{"compound": "WMoSn", "space_group": "I4/mmm", "method": "PBEsol+DMFT", "electronic specific heat coefficient [mJ/(mol K²)]": 2.139}
{"compound": "CsVS2", "space_group": "C2/c", "system": "[010] axis strained uniaxially by -2%", "method": "PBEsol+DMFT", "electronic specific heat coefficient [mJ/(mol K²)]": 29.844}
{"compound": "ZrNbFe2P2", "space_group": "Pmn21", "method": "PBEsol+DMFT", "electronic specific heat coefficient [mJ/(mol K²)]": 9.516}
{"compound": "RhCo2Ni", "space_group": "I4/mmm", "system": "(100) surface, 7.1 Å film", "method": "PBEsol+DMFT", "electronic specific heat coefficient [mJ/(mol K²)]": 85.68}
{"compound": "Ti4Ir2Co", "space_group": "R-3m", "system": "(0001) surface, 13.8 Å film", "method": "PBEsol+DMFT", "electronic specific heat coefficient [mJ/(mol K²)]": 25.956}
{"compound": "NiAu", "space_group": "P4/nmm", "system": "(001) face, 13.9 Å thick", "method": "PBEsol+DMFT", "electronic specific heat coefficient [mJ/(mol K²)]": 20.92}
{"compound": "HfMoZr4N6", "space_group": "Pm", "method": "PBEsol+DMFT", "electronic specific heat coefficient [mJ/(mol K²)]": 9.60}
{"compound": "ordered Ta0.75Nb0.25Al3", "space_group": "Im-3m", "method": "PBEsol+DMFT", "electronic specific heat coefficient [mJ/(mol K²)]": 5.984}
{"compound": "Ta7Fe", "space_group": "I4/mmm", "method": "PBEsol+DMFT", "electronic specific heat coefficient [mJ/(mol K²)]": 18.384}
{"compound": "FeSc2SiGe", "space_group": "Imm2", "method": "PBEsol+DMFT", "electronic specific heat coefficient [mJ/(mol K²)]": 9.795}
{"compound": "Ni3Ag2In", "space_group": "C2", "system": "under 5 GPa", "method": "PBEsol+DMFT", "electronic specific heat coefficient [mJ/(mol K²)]": 16.278}
{"compound": "Ti4FeAu3", "space_group": "P4/mmm", "method": "PBEsol+DMFT", "electronic specific heat coefficient [mJ/(mol K²)]": 30.440}
{"compound": "NiAs-type titanium(II) sulfide (TiS)", "method": "PBEsol+DMFT", "electronic specific heat coefficient [mJ/(mol K²)]": 4.818}
{"compound": "HfFeIrGa", "space_group": "F-43m", "system": "(110) face, 6.5 Å thick", "method": "PBEsol+DMFT", "electronic specific heat coefficient [mJ/(mol K²)]": 37.912}
{"compound": "manganese aluminum (MnAl)", "space_group": "Pm-3m", "method": "PBEsol+DMFT", "electronic specific heat coefficient [mJ/(mol K²)]": 43.38}
{"compound": "Co2IrNi", "space_group": "P4/mmm", "method": "PBEsol+DMFT", "electronic specific heat coefficient [mJ/(mol K²)]": 45.00}
{"compound": "CsCl-type cobalt monosilicide (CoSi)", "method": "PBEsol+DMFT", "electronic specific heat coefficient [mJ/(mol K²)]": 6.608, "expt.": "CoSi (P213): Sommerfeld coefficient = 1.3 mJ/(mol K²)"}
{"compound": "Ru2Al3", "space_group": "I4/mmm", "method": "PBEsol+DMFT", "electronic specific heat coefficient [mJ/(mol K²)]": 3.095}
{"compound": "Cr4Al11", "space_group": "P-1", "system": "under 8 GPa", "method": "PBEsol+DMFT", "electronic specific heat coefficient [mJ/(mol K²)]": 32.17}
{"compound": "YCoAl2", "space_group": "Cmcm", "method": "PBEsol+DMFT", "electronic specific heat coefficient [mJ/(mol K²)]": 9.364}
{"compound": "PdCuS2", "space_group": "Pmna", "system": "on the lattice of PtCuS2", "method": "PBEsol+DMFT", "electronic specific heat coefficient [mJ/(mol K²)]": 2.588}
{"compound": "HfFe2Ge", "space_group": "Fm-3m", "system": "(110) surface, 12.5 Å film", "method": "PBEsol+DMFT", "electronic specific heat coefficient [mJ/(mol K²)]": 14.708}
{"compound": "Ta2AlCo5", "space_group": "C222", "method": "PBEsol+DMFT", "electronic specific heat coefficient [mJ/(mol K²)]": 40.608}
{"compound": "Rh4Ni", "space_group": "Immm", "method": "PBEsol+DMFT", "electronic specific heat coefficient [mJ/(mol K²)]": 22.720}
{"compound": "Pt5Ni7", "space_group": "Pmmm", "method": "PBEsol+DMFT", "electronic specific heat coefficient [mJ/(mol K²)]": 119.48}
{"compound": "PdAu", "space_group": "Pmma", "method": "PBEsol+DMFT", "electronic specific heat coefficient [mJ/(mol K²)]": 1.362}
{"compound": "CaCoAgSi2", "space_group": "I-4m2", "method": "PBEsol+DMFT", "electronic specific heat coefficient [mJ/(mol K²)]": 16.160}
{"compound": "RuBi2", "space_group": "Pnnm", "method": "PBEsol+DMFT", "electronic specific heat coefficient [mJ/(mol K²)]": 1.992}
{"compound": "TaNbWMo", "space_group": "F-43m", "system": "[001] axis strained uniaxially by +0.75%", "method": "PBEsol+DMFT", "electronic specific heat coefficient [mJ/(mol K²)]": 5.420}
{"compound": "Co8Au", "space_group": "I4/mmm", "system": "(001) face, 3.5 Å thick", "method": "PBEsol+DMFT", "electronic specific heat coefficient [mJ/(mol K²)]": 475.29}
{"compound": "V2AsC", "space_group": "P63/mmc", "method": "PBEsol+DMFT", "electronic specific heat coefficient [mJ/(mol K²)]": 8.368, "expt.": "Sommerfeld coefficient = 11.68 mJ/(mol K²) (MAX phase, low-temperature heat capacity)"}
{"compound": "LaScNi2Al2", "space_group": "P-3m1", "method": "PBEsol+DMFT", "electronic specific heat coefficient [mJ/(mol K²)]": 16.836}